| compound | space group | case | theory | remark | result |
|---|---|---|---|---|---|
| KSi₂P₃ | C2/c | substitutional sulfur impurity at the phosphorus site, 8f (0.17, 0.06, 0.94), growth conditions giving the lowest defect formation energy | r²SCAN with HSE06 band edges | further charges may be stable | ΔEf(q = +1) with the Fermi energy at the VBM -0.74 eV; ΔEf(q = 0) with the Fermi energy at the VBM 0.90 eV |
| ordered Ba₀.₂₅Sr₀.₇₅F₂ | Pm3̄m | vacant strontium site, in the growth regime where the defect forms most readily | r²SCAN with HSE06 band edges | further charges may be stable | ΔEf(q = -1) with the Fermi energy at the VBM 4.37 eV; ΔEf(q = -2) with the Fermi energy at the VBM 7.44 eV |
| Ca₂BiO₂(AsO₄) | Cmc2₁ | vacant arsenic site, in the growth regime where the defect forms most readily | r²SCAN with HSE06 band edges | further charges may be stable | ΔEf(q = -5) with the Fermi energy at the VBM 15.80 eV |
| Ca3Ga2N4 | C2/c | interstitial Ga, in the growth that favours it most | r²SCAN with HSE06 band edges | - | ΔEf(q = -3) with the Fermi energy at the VBM 12.88 eV |
| Be2Ge2As3P | C2 | Al on Ge's site, in the growth that favours it most | r²SCAN with HSE06 band edges | - | ΔEf(q = 0) with the Fermi energy at the VBM 0.67 eV; ΔEf(q = -1) with the Fermi energy at the VBM 0.71 eV |
| monoclinic aluminum niobate | - | substitutional fluorine impurity at the oxygen site, 4i site at (0.37, 0, 0.81), under the growth conditions most favorable for the defect | r²SCAN with HSE06 band edges | further charges may be stable | ΔEf(q = +1) with the Fermi energy at the VBM -3.23 eV; ΔEf(q = 0) with the Fermi energy at the VBM 0.39 eV |
| Cu₂ZnSnSe₃S | P1 | substitutional fluorine impurity at the selenium site, 1a position (0.16, 0.64, 0.78), optimal growth conditions for forming this defect | r²SCAN with HSE06 band edges | further charges may be stable | ΔEf(q = +1) with the Fermi energy at the VBM 0.81 eV; ΔEf(q = 0) with the Fermi energy at the VBM 1.51 eV; ΔEf(q = -1) with the Fermi energy at the VBM 2.03 eV |
| CaTa2O(P4O13)(P2O7) | C2/m | O vacancy, site 4i at 0.28 0 0.46, in the growth that favours it most | r²SCAN with HSE06 band edges | further charges may be stable | ΔEf(q = +2) with the Fermi energy at the VBM -4.74 eV; ΔEf(q = +1) with the Fermi energy at the VBM -1.16 eV |
| BaBi₂O₆ | P3̄1m | substitutional fluorine impurity at the oxygen site, μi fixed by the host's decomposition phases | r²SCAN with HSE06 band edges | - | ΔEf(q = +1) with the Fermi energy at the VBM -1.18 eV |
| KBi₄F₁₃ | I4̄ | interstitial fluorine, in the growth regime where the defect forms most readily | r²SCAN with HSE06 band edges | - | ΔEf(q = 0) with the Fermi energy at the VBM 0.64 eV; ΔEf(q = -1) with the Fermi energy at the VBM 2.80 eV |
| K3Zn2F7 | I4/mmm | In on Zn's site, in the growth that favours it most | r²SCAN with HSE06 band edges | - | ΔEf(q = +1) with the Fermi energy at the VBM -3.37 eV; ΔEf(q = 0) with the Fermi energy at the VBM 2.18 eV; ΔEf(q = -1) with the Fermi energy at the VBM 6.87 eV |
| K2Zr(BO3)2 | R-3m | Ba on K's site, in the growth that favours it most | r²SCAN with HSE06 band edges | further charges may be stable | ΔEf(q = +1) with the Fermi energy at the VBM -3.38 eV; ΔEf(q = -1) with the Fermi energy at the VBM 6.24 eV |
| YMgAlSe₄ | Imma | yttrium on the magnesium site, in the growth regime where the defect forms most readily | r²SCAN+rVV10 with HSE06 band edges | Its formation energy is below zero at every Fermi level, so either the crystal takes up this defect in bulk, or a competing phase that would limit it isn't listed | ΔEf(q = +1) with the Fermi energy at the VBM -1.62 eV; ΔEf(q = 0) with the Fermi energy at the VBM -0.25 eV |
| Cd2Sn2AsP3 | C2 | In on Cd's site, in the growth that favours it most | r²SCAN+rVV10 with HSE06 band edges | - | ΔEf(q = +1) with the Fermi energy at the VBM -0.55 eV; ΔEf(q = 0) with the Fermi energy at the VBM 0.41 eV |
| In2GeS4 | Pnma | Sn on In's site, site 4c at 0.07 0.25 0.1, in the growth that favours it most | r²SCAN with HSE06 band edges | - | ΔEf(q = +1) with the Fermi energy at the VBM -0.27 eV; ΔEf(q = -1) with the Fermi energy at the VBM 1.72 eV |
| Sr₂BiScO₆ | P2₁/c | substitutional lithium impurity at the strontium site, in the growth regime where the defect forms most readily | r²SCAN with HSE06 band edges | further charges may be stable | ΔEf(q = +2) with the Fermi energy at the VBM 1.16 eV; ΔEf(q = +1) with the Fermi energy at the VBM 1.96 eV; ΔEf(q = -1) with the Fermi energy at the VBM 3.67 eV |
| RbCdCl3 | Pnma | Ba on Rb's site, in the growth that favours it most | r²SCAN+rVV10 with HSE06 band edges | further charges may be stable | ΔEf(q = +1) with the Fermi energy at the VBM -3.13 eV; ΔEf(q = 0) with the Fermi energy at the VBM 1.00 eV; ΔEf(q = -1) with the Fermi energy at the VBM 6.36 eV |
| Ba₂MgAs₂ | Cmc2₁ | interstitial magnesium, in the growth regime where the defect forms most readily | r²SCAN+rVV10 with HSE06 band edges | further charges may be stable | ΔEf(q = +2) with the Fermi energy at the VBM -0.45 eV; ΔEf(q = +1) with the Fermi energy at the VBM 0.80 eV; ΔEf(q = 0) with the Fermi energy at the VBM 1.88 eV |
| Ca₆Bi₂AsP | P2₁/c | vacant bismuth site, in the growth regime where the defect forms most readily | r²SCAN+rVV10 with HSE06 band edges | - | ΔEf(q = +3) with the Fermi energy at the VBM 0.24 eV; ΔEf(q = +2) with the Fermi energy at the VBM 0.59 eV; ΔEf(q = +1) with the Fermi energy at the VBM 1.30 eV; ΔEf(q = 0) with the Fermi energy at the VBM 2.61 eV; ΔEf(q = -1) with the Fermi energy at the VBM 4.49 eV |
| HgCd₂O₃ | R3̄m | interstitial cadmium, μi fixed by the host's decomposition phases | r²SCAN with HSE06 band edges | further charges may be stable | ΔEf(q = 0) with the Fermi energy at the VBM 3.81 eV |
| ordered Mg₀.₄Cd₀.₆Se | I4̄m2 | substitutional cobalt impurity at the magnesium site, in the growth regime where the defect forms most readily | r²SCAN+rVV10 with HSE06 band edges | - | ΔEf(q = +3) with the Fermi energy at the VBM 0.98 eV; ΔEf(q = +2) with the Fermi energy at the VBM 0.28 eV; ΔEf(q = +1) with the Fermi energy at the VBM 0.05 eV; ΔEf(q = 0) with the Fermi energy at the VBM 0.18 eV; ΔEf(q = -1) with the Fermi energy at the VBM 2.68 eV |
| BaLa2ZnS5 | I4/mcm | F on S's site, site 4c at 0 0 0, in the growth that favours it most | r²SCAN with HSE06 band edges | - | ΔEf(q = +1) with the Fermi energy at the VBM -1.04 eV; ΔEf(q = 0) with the Fermi energy at the VBM 1.28 eV |
| TeO₂ (tellurium dioxide) | C2/c | substitutional tin impurity at the tellurium site, in the growth regime where the defect forms most readily | r²SCAN+rVV10 with HSE06 band edges | further charges may be stable | ΔEf(q = 0) with the Fermi energy at the VBM 2.85 eV; ΔEf(q = -1) with the Fermi energy at the VBM 4.66 eV; ΔEf(q = -2) with the Fermi energy at the VBM 7.01 eV |
| NaI₃O₈ | P4̄ | interstitial oxygen, μi fixed by the host's decomposition phases | r²SCAN with HSE06 band edges | - | ΔEf(q = -1) with the Fermi energy at the VBM 3.94 eV; ΔEf(q = -2) with the Fermi energy at the VBM 5.85 eV |